MACE-MPA-0 (machine-learned potential) run on intermetallic MnAu5Al in P4/mmm, no. 123 finished: volume of the unit cell = 127.5 Å³, number of formula units Z = 1
r²SCAN+rVV10 run on InAsTe3 in P21/m, no. 11 finished: conventional cell volume (10 atoms) = 300.9 Å³
r²SCAN run on yttrium zirconium oxide (Y2Zr3O9) in P-1, no. 2 finished: unit cell volume = 349.7 Å³, number of atoms in the cell = 28, volume per atom = 12.49 Å³
r²SCAN+U run on U2Np3O10 in P-1 finished: volume of the unit cell = 203.1 Å³, number of formula units Z = 1